We ran r2SCAN on Ta3AuN (Cmcm) and found that its distance to the convex hull is 70 meV atom⁻¹, its atomization energy per atom is 7.02 eV/atom, its N(EF) is 0.43 per eV per atom, its Sommerfeld parameter γ from the bare DOS at EF is 5.00 mJ/(mol K²), its theoretical density is 16.64 g/cc and its formation energy with SOC is -0.633 eV/atom.

We ran r2SCAN on Pr3Tl (Pm-3m) and found that its distance to the convex hull is 7 meV atom⁻¹, its N(EF) is 1.01 per eV per atom, its Sommerfeld parameter γ from the bare DOS at EF is 9.56 mJ/(mol K²), its theoretical density is 8.19 g/cc, its total magnetic moment without the 4f contribution is 1.11 μB per formula unit and its formation energy with SOC is -0.308 eV/atom.

When Ti2AlGe3 (Amm2) is calculated with r2SCAN, the distance to the convex hull is 0.0 meV atom⁻¹, the atomization energy per atom is 4.57 eV/atom, the N(EF) is 0.30 per eV per atom, the Sommerfeld parameter γ from the bare DOS at EF is 4.26 mJ/(mol K²) and the theoretical density is 5.96 g/cc.

When Al2GaPtSc3Ge2 (Amm2) is calculated with r2SCAN, the distance to the convex hull is 5 meV atom⁻¹, the atomization energy per atom is 4.87 eV/atom, the N(EF) is 0.46 per eV per atom, the Sommerfeld parameter γ from the bare DOS at EF is 9.72 mJ/(mol K²), the theoretical density is 6.33 g/cc and the formation energy with SOC is -0.915 eV/atom.

We ran r²SCAN+U+rVV10 on Tl2MoI6 (R-3) and found that its distance to the convex hull is 51 meV atom⁻¹, its N(EF) is 0.69 per eV per atom, its Sommerfeld parameter γ from the bare DOS at EF is 14.67 mJ/(mol K²), its theoretical density is 6.15 g/cc and its formation energy with SOC is -0.458 eV/atom.

We ran r2SCAN on CuFe3Sb12 (R-3) and found that its distance to the convex hull is 47 meV atom⁻¹, its atomization energy per atom is 2.98 eV/atom, its N(EF) is 0.016 per eV per atom, its Sommerfeld parameter γ from the bare DOS at EF is 0.6 mJ/(mol K²), its theoretical density is 7.30 g/cc and its formation energy with SOC is 0.050 eV/atom.

We ran r²SCAN+rVV10 on Ba2InSbAs (P21/m) and found that its distance to the convex hull is 93 meV atom⁻¹, its atomization energy per atom is 3.61 eV/atom, its N(EF) is 0.51 per eV per atom, its Sommerfeld parameter γ from the bare DOS at EF is 6.05 mJ/(mol K²), its theoretical density is 5.35 g/cc and its formation energy with SOC is -1.025 eV/atom.

We ran r2SCAN on FeNi5Ir2 (Pbam) and found that its distance to the convex hull is 50 meV atom⁻¹, its atomization energy per atom is 5.30 eV/atom, its N(EF) is 0.91 per eV per atom, its Sommerfeld parameter γ from the bare DOS at EF is 17.20 mJ/(mol K²), its theoretical density is 12.91 g/cc and its formation energy with SOC is -0.030 eV/atom.

We ran r2SCAN on In5CoEr (P4/mmm) and found that its distance to the convex hull is 1 meV atom⁻¹, its N(EF) is 0.32 per eV per atom, its Sommerfeld parameter γ from the bare DOS at EF is 5.25 mJ/(mol K²) and its theoretical density is 8.75 g/cc.

When GaHf (Cmcm) is calculated with r2SCAN, the distance to the convex hull is 0.0 meV atom⁻¹, the atomization energy per atom is 5.20 eV/atom, the N(EF) is 0.45 per eV per atom, the Sommerfeld parameter γ from the bare DOS at EF is 2.14 mJ/(mol K²), the theoretical density is 11.16 g/cc and the formation energy with SOC is -0.603 eV/atom.

We ran r2SCAN on BiZr2As (R3m) and found that its distance to the convex hull is 46 meV atom⁻¹, its atomization energy per atom is 5.06 eV/atom, its N(EF) is 0.09 per eV per atom, its Sommerfeld parameter γ from the bare DOS at EF is 0.84 mJ/(mol K²), its theoretical density is 8.37 g/cc and its formation energy with SOC is -0.910 eV/atom.

When Bi4As3 (R-3m) is calculated with r²SCAN+rVV10, the distance to the convex hull is 112 meV atom⁻¹, the atomization energy per atom is 2.69 eV/atom, the N(EF) is 0.48 per eV per atom, the Sommerfeld parameter γ from the bare DOS at EF is 7.91 mJ/(mol K²), the theoretical density is 9.10 g/cc and the formation energy with SOC is 0.095 eV/atom.

When AgCoSrGe (P4/nmm) is calculated with r2SCAN, the distance to the convex hull is 124 meV atom⁻¹, the atomization energy per atom is 3.57 eV/atom, the N(EF) is 0.47 per eV per atom, the Sommerfeld parameter γ from the bare DOS at EF is 4.40 mJ/(mol K²) and the theoretical density is 6.22 g/cc.

We ran r2SCAN on In2Cu2PdNiTi2 (P-4m2) and found that its distance to the convex hull is 26 meV atom⁻¹, its atomization energy per atom is 4.18 eV/atom, its N(EF) is 0.46 per eV per atom, its Sommerfeld parameter γ from the bare DOS at EF is 8.72 mJ/(mol K²) and its theoretical density is 8.52 g/cc.

When LaFe9Si4 (I4/mcm) is calculated with r2SCAN, the distance to the convex hull is 33 meV atom⁻¹, the atomization energy per atom is 4.90 eV/atom, the N(EF) is 0.67 per eV per atom, the Sommerfeld parameter γ from the bare DOS at EF is 22.3 mJ/(mol K²) and the theoretical density is 6.61 g/cc.

When RuBa3N3 (P6_3/m) is calculated with r2SCAN, the distance to the convex hull is 0.0 meV atom⁻¹, the atomization energy per atom is 4.50 eV/atom, the N(EF) is 0.15 per eV per atom, the Sommerfeld parameter γ from the bare DOS at EF is 2.45 mJ/(mol K²) and the theoretical density is 5.66 g/cc.

We ran r2SCAN on Sn2PtHf6 (P-62m) and found that its distance to the convex hull is 0.0 meV atom⁻¹, its atomization energy per atom is 6.16 eV/atom, its N(EF) is 0.59 per eV per atom, its Sommerfeld parameter γ from the bare DOS at EF is 12.51 mJ/(mol K²), its theoretical density is 13.04 g/cc and its formation energy with SOC is -0.568 eV/atom.

When RhVTaTi (P4mm) is calculated with r2SCAN, the distance to the convex hull is 51 meV atom⁻¹, the atomization energy per atom is 6.11 eV/atom, the N(EF) is 0.53 per eV per atom, the Sommerfeld parameter γ from the bare DOS at EF is 4.96 mJ/(mol K²), the theoretical density is 10.39 g/cc and the formation energy with SOC is -0.421 eV/atom.

We ran r2SCAN on Sc4CS3 (I4/mmm) and found that its distance to the convex hull is 75 meV atom⁻¹, its atomization energy per atom is 5.87 eV/atom, its N(EF) is 0.36 per eV per atom, its Sommerfeld parameter γ from the bare DOS at EF is 6.80 mJ/(mol K²) and its theoretical density is 3.60 g/cc.

When Au2Ag7Pt2 (C2/m) is calculated with r2SCAN, the distance to the convex hull is 91 meV atom⁻¹, the atomization energy per atom is 3.46 eV/atom, the N(EF) is 0.29 per eV per atom, the Sommerfeld parameter γ from the bare DOS at EF is 7.6 mJ/(mol K²), the theoretical density is 13.18 g/cc and the formation energy with SOC is 0.031 eV/atom.

We ran r2SCAN on Y7Co6Sn23 (P-3m1) and found that its distance to the convex hull is 15 meV atom⁻¹, its atomization energy per atom is 4.03 eV/atom, its N(EF) is 0.26 per eV per atom, its Sommerfeld parameter γ from the bare DOS at EF is 22.0 mJ/(mol K²), its theoretical density is 7.69 g/cc and its formation energy with SOC is -0.357 eV/atom.

When VPN3 (Amm2) is calculated with r2SCAN, the distance to the convex hull is 61 meV atom⁻¹, the atomization energy per atom is 5.19 eV/atom, the N(EF) is 0.14 per eV per atom, the Sommerfeld parameter γ from the bare DOS at EF is 1.65 mJ/(mol K²) and the theoretical density is 3.35 g/cc.

When ZnMgSi (F-43m) is calculated with r2SCAN, the distance to the convex hull is 80 meV atom⁻¹, the atomization energy per atom is 2.67 eV/atom, the N(EF) is 0.09 per eV per atom, the Sommerfeld parameter γ from the bare DOS at EF is 0.63 mJ/(mol K²) and the theoretical density is 3.51 g/cc.

We ran r²SCAN+rVV10 on La5BiSb4 (R-3m) and found that its distance to the convex hull is 0.0 meV atom⁻¹, its atomization energy per atom is 4.96 eV/atom, its N(EF) is 0.08 per eV per atom, its Sommerfeld parameter γ from the bare DOS at EF is 1.8 mJ/(mol K²), its theoretical density is 6.57 g/cc and its formation energy with SOC is -1.480 eV/atom.